Simulation summary

Within r2SCAN, the (02-21) Fe3Ga2 surface [R-3m] (remark: perhaps lowered by a distortion) is found to have a surface energy σ of 1.58 J/m2.